r²SCAN+rVV10 gives SnNa2Cs3P3 (Cmce, #64) a phonon entropy at 50 K of 67.5 J/(mol K), a phonon entropy at 100 K of 155.7 J/(mol K), a phonon entropy at 200 K of 283.5 J/(mol K), a phonon entropy at 298 K of 366.3 J/(mol K), a phonon entropy at 600 K of 519.3 J/(mol K) and a phonon entropy at 1000 K of 633.6 J/(mol K).
DFT-r2SCAN gives SrCa2F6 (I4/mmm) a phonon entropy at 50 K of 9.9 J/(mol K), a phonon entropy at 100 K of 49.5 J/(mol K), a phonon entropy at 200 K of 144.9 J/(mol K), a phonon entropy at 298 K of 219.6 J/(mol K), a phonon entropy at 600 K of 366.3 J/(mol K) and a phonon entropy at 1000 K of 478.8 J/(mol K).
DFT-r2SCAN predicts that SrGeO3 (C2/c) has a phonon entropy at 50 K of 11.0 J/(mol K), a phonon entropy at 100 K of 34.0 J/(mol K), a phonon entropy at 200 K of 78.5 J/(mol K), a phonon entropy at 298 K of 113.5 J/(mol K), a phonon entropy at 600 K of 188.5 J/(mol K) and a phonon entropy at 1000 K of 249.0 J/(mol K).
r²SCAN+U gives Ba2MnNbO6 (C2/c) a phonon entropy at 50 K of 15 J/(mol K), a phonon entropy at 100 K of 58 J/(mol K), a phonon entropy at 200 K of 149 J/(mol K), a phonon entropy at 298 K of 224 J/(mol K), a phonon entropy at 600 K of 379 J/(mol K) and a phonon entropy at 1000 K of 502 J/(mol K).
As measured, NiB (Cmcm) has a standard entropy of 30.13 J/(mol K) (298.15 K). DFT-r2SCAN gives CrB-type NiB a phonon entropy at 50 K of 1.0 J/(mol K), a phonon entropy at 100 K of 6.8 J/(mol K), a phonon entropy at 200 K of 21.2 J/(mol K), a phonon entropy at 298 K of 34.2 J/(mol K), a phonon entropy at 600 K of 63.6 J/(mol K) and a phonon entropy at 1000 K of 87.8 J/(mol K).
DFT-r2SCAN gives ZnMnAl4Se8 (C2) a phonon entropy at 50 K of 57 J/(mol K), a phonon entropy at 100 K of 162 J/(mol K), a phonon entropy at 200 K of 333 J/(mol K), a phonon entropy at 298 K of 455 J/(mol K), a phonon entropy at 600 K of 687 J/(mol K) and a phonon entropy at 1000 K of 862 J/(mol K).
DFT-r2SCAN predicts that GaInBaF6 (P3m1, #156) has a phonon entropy at 50 K of 40.5 J/(mol K), a phonon entropy at 100 K of 105.3 J/(mol K), a phonon entropy at 200 K of 209.7 J/(mol K), a phonon entropy at 298 K of 285.3 J/(mol K), a phonon entropy at 600 K of 432.0 J/(mol K) and a phonon entropy at 1000 K of 544.5 J/(mol K).
DFT-r2SCAN predicts that Co23Zr6 (Fm-3m, #225) has a phonon entropy at 50 K of 44 J/(mol K), a phonon entropy at 100 K of 218 J/(mol K), a phonon entropy at 200 K of 571 J/(mol K), a phonon entropy at 298 K of 829 J/(mol K), a phonon entropy at 600 K of 1314 J/(mol K) and a phonon entropy at 1000 K of 1676 J/(mol K).
DFT-r2SCAN gives CaVOSe2 (C2/m) a phonon entropy at 50 K of 13.0 J/(mol K), a phonon entropy at 100 K of 47.5 J/(mol K), a phonon entropy at 200 K of 108.0 J/(mol K), a phonon entropy at 298 K of 150.5 J/(mol K), a phonon entropy at 600 K of 233.0 J/(mol K) and a phonon entropy at 1000 K of 295.5 J/(mol K).
DFT-r2SCAN predicts that Cu9BaSi4 (I4/mcm, #140) has a phonon entropy at 50 K of 29 J/(mol K), a phonon entropy at 100 K of 123 J/(mol K), a phonon entropy at 200 K of 298 J/(mol K), a phonon entropy at 298 K of 423 J/(mol K), a phonon entropy at 600 K of 657 J/(mol K) and a phonon entropy at 1000 K of 833 J/(mol K).
r²SCAN+U predicts that BiMn3B4O12 (C2, #5) has a phonon entropy at 50 K of 18 J/(mol K), a phonon entropy at 100 K of 72 J/(mol K), a phonon entropy at 200 K of 198 J/(mol K), a phonon entropy at 298 K of 310 J/(mol K), a phonon entropy at 600 K of 572 J/(mol K) and a phonon entropy at 1000 K of 802 J/(mol K).
r²SCAN+rVV10 predicts that ordered Ga0.25Al0.75Sb (P-43m, #215) has a phonon entropy at 50 K of 9.6 J/(mol K), a phonon entropy at 100 K of 25.0 J/(mol K), a phonon entropy at 200 K of 49.8 J/(mol K), a phonon entropy at 298 K of 67.4 J/(mol K), a phonon entropy at 600 K of 100.6 J/(mol K) and a phonon entropy at 1000 K of 125.8 J/(mol K).
r²SCAN+rVV10 predicts that InAsS3 (Pnma, #62) has a phonon entropy at 50 K of 20.5 J/(mol K), a phonon entropy at 100 K of 55.5 J/(mol K), a phonon entropy at 200 K of 117.0 J/(mol K), a phonon entropy at 298 K of 161.0 J/(mol K), a phonon entropy at 600 K of 244.0 J/(mol K) and a phonon entropy at 1000 K of 307.0 J/(mol K).
DFT-r2SCAN gives MoYN3 (P21/m, #11) a phonon entropy at 50 K of 5.0 J/(mol K), a phonon entropy at 100 K of 22.0 J/(mol K), a phonon entropy at 200 K of 59.5 J/(mol K), a phonon entropy at 298 K of 92.0 J/(mol K), a phonon entropy at 600 K of 165.0 J/(mol K) and a phonon entropy at 1000 K of 224.5 J/(mol K).
Measurements on CrI3 (phase not stated) find a standard entropy of 199.6 J/(mol K) (298 K). r²SCAN+U+rVV10 gives CrI3 (R-3) a phonon entropy at 50 K of 33.2 J/(mol K), a phonon entropy at 100 K of 77.6 J/(mol K), a phonon entropy at 200 K of 136.8 J/(mol K), a phonon entropy at 298 K of 174.8 J/(mol K), a phonon entropy at 600 K of 243.2 J/(mol K) and a phonon entropy at 1000 K of 294.0 J/(mol K).
DFT-r2SCAN predicts that ZnAl4O7 (C2/c) has a phonon entropy at 50 K of 7 J/(mol K), a phonon entropy at 100 K of 36 J/(mol K), a phonon entropy at 200 K of 107 J/(mol K), a phonon entropy at 298 K of 175 J/(mol K), a phonon entropy at 600 K of 340 J/(mol K) and a phonon entropy at 1000 K of 481 J/(mol K).